## LaPtAlSi2 (#107)
PET-OMat-S (machine-learned potential) results
lowest optical phonon frequency at Γ (imaginary shown as negative): 82.16 cm-1